Simulation summary

hexagonal ZrIrSn (space group P-62c); DFT (r2SCAN); energy above hull: 0.0 meV/atom; cohesive energy: 6.19 eV/atom; states at Fermi level: 0.42 per eV per atom; unenhanced Sommerfeld coefficient: 2.97 mJ/(mol K²); density: 11.59 g/cm³; formation energy with spin-orbit coupling: -0.827 eV/atom
cubic Cs₄KCd₃F₁₂ (space group Im-3m); DFT (r2SCAN); energy above hull: 0.0 meV/atom; cohesive energy: 3.52 eV/atom; states at Fermi level: 0.31 per eV per atom; unenhanced Sommerfeld coefficient: 14.4 mJ/(mol K²); density: 4.99 g/cm³
monoclinic Ca₂ScZrO₆ (space group P2₁/c); DFT (r2SCAN); energy above hull: 117 meV/atom; cohesive energy: 6.39 eV/atom; states at Fermi level: 0.69 per eV per atom; unenhanced Sommerfeld coefficient: 16.3 mJ/(mol K²); density: 4.06 g/cm³
orthorhombic Sc₆Ni₂Pt (space group Immm); DFT (r2SCAN); energy above hull: 20 meV/atom; cohesive energy: 4.90 eV/atom; states at Fermi level: 0.95 per eV per atom; unenhanced Sommerfeld coefficient: 20.16 mJ/(mol K²); density: 5.64 g/cm³; formation energy with spin-orbit coupling: -0.553 eV/atom